Computed values

Ga<sub>5</sub>P<sub>3</sub>Sb<sub>2</sub> (R3m, No. 160)
functional: MS0
cell volume (hexagonal axes): 706.0 Å³
number of formula units Z: 3

Rb<sub>2</sub>Na<sub>2</sub>MgZn<sub>3</sub>As<sub>4</sub> (Fmm2, No. 42)
functional: r²SCAN
conventional cell volume: 1211 Å³
number of formula units Z: 4
volume per atom: 25.23 Å³

LaMn<sub>2</sub>N<sub>3</sub> (Immm, No. 71)
functional: r²SCAN
unit cell volume: 142.0 Å³
number of atoms in the cell: 12
volume per atom: 11.83 Å³

CaMgSbI (R-3m, No. 166)
functional: LDA
unit cell volume (hexagonal axes, Z = 6): 752.2 Å³
volume per atom: 31.34 Å³

Ga<sub>2</sub>AlSb<sub>3</sub> (Imm2, No. 44)
functional: PBE
cell volume: 361.0 Å³
number of atoms in the cell: 12

Zn<sub>5</sub>C<sub>2</sub>Te (P-62m, No. 189)
functional: MACE-MPA-0+D3(BJ) (machine-learned potential)
unit cell volume: 133.8 Å³
number of formula units Z: 1

MoZrS<sub>4</sub> (Cmmm, No. 65)
functional: PBEsol
unit cell volume: 242.9 Å³
number of atoms in the cell: 12
volume per atom: 20.24 Å³

GdBi<sub>4</sub>O<sub>8</sub> (Cm, No. 8)
functional: r²SCAN
volume of the unit cell: 425.6 Å³
number of formula units Z: 2

LaAlSn (P-6m2)
functional: vdW-DF3-opt1
unit cell volume (Z = 1): 78.23 Å³

zinc-blende SiGe (F-43m)
functional: PBE
volume of the unit cell: 176.8 Å³
number of atoms in the cell: 8
volume per atom: 22.09 Å³

Sc<sub>3</sub>C<sub>4</sub> (P4/mnc, No. 128)
functional: r²SCAN
cell volume: 846.3 Å³
number of formula units Z: 10

Zr3Ti2Cu (P4/mmm)
functional: HSE06
cell volume: 116.5 Å³
number of formula units Z: 1

ordered In<sub>0.75</sub>Al<sub>0.25</sub>P (Pm, No. 6)
functional: HSE06
conventional cell volume (8 atoms): 194.2 Å³
volume per atom: 24.27 Å³

Ag<sub>8</sub>CuSn<sub>3</sub> (P3m1, No. 156)
functional: PBEsol
volume of the conventional unit cell: 223.5 Å³
number of formula units Z: 1

CaCdAsI (Pmm2)
functional: PBEsol
unit cell volume: 149.0 Å³
number of atoms in the cell: 4
volume per atom: 37.25 Å³

Ga4PAsSb2 (R3m)
functional: HISS
unit cell volume (hexagonal axes): 592.3 Å³
number of atoms in the cell: 24